Calculated properties

With HSE06 hybrid DFT, we obtain for barium strontium calcium telluride (Ba2SrCaTe4) in Cmmm a mean distance from Sr to its 6 nearest neighbours of 3.465 Å.